Crystal  Symmetry  Functional  Result
Pd3CuAl4  R3  r2SCAN meta-GGA  mean net atomic charge of Pd from Bader analysis -2.03 e; mean net atomic charge of Cu from Bader analysis -0.94 e; mean net atomic charge of Al from Bader analysis 1.76 e
RaMn(PO4)F2  P21/c  r²SCAN+U  mean net atomic charge of Ra from Bader analysis 1.76 e; mean net atomic charge of Mn from Bader analysis 1.99 e; mean net atomic charge of P from Bader analysis 3.87 e; mean net atomic charge of O from Bader analysis -1.51 e; mean net atomic charge of F from Bader analysis -0.79 e
Mg₄B₆O₁₂S  No. 217  r2SCAN meta-GGA  mean net atomic charge of Mg from Bader analysis 1.74 e; mean net atomic charge of B from Bader analysis 2.45 e; mean net atomic charge of O from Bader analysis -1.67 e; mean net atomic charge of S from Bader analysis -1.65 e
Ba₂PtAu  No. 225  r2SCAN meta-GGA  mean net atomic charge of Ba from Bader analysis 1.24 e; mean net atomic charge of Pt from Bader analysis -1.44 e; mean net atomic charge of Au from Bader analysis -1.04 e
NaLiHfBr₆  No. 163  r²SCAN+rVV10  mean net atomic charge of Na from Bader analysis 0.88 e; mean net atomic charge of Li from Bader analysis 0.91 e; mean net atomic charge of Hf from Bader analysis 2.34 e; mean net atomic charge of Br from Bader analysis -0.69 e
Mg₂Pd₃  No. 12  r2SCAN meta-GGA  mean net atomic charge of Mg from Bader analysis 1.59 e; mean net atomic charge of Pd from Bader analysis -1.06 e
CaSc₂Cu₃  No. 123  r2SCAN meta-GGA  mean net atomic charge of Ca from Bader analysis 1.27 e; mean net atomic charge of Sc from Bader analysis 1.48 e; mean net atomic charge of Cu from Bader analysis -1.41 e
ZrSe2  P21/m  r2SCAN meta-GGA  mean net atomic charge of Zr from Bader analysis 2.01 e; mean net atomic charge of Se from Bader analysis -1.01 e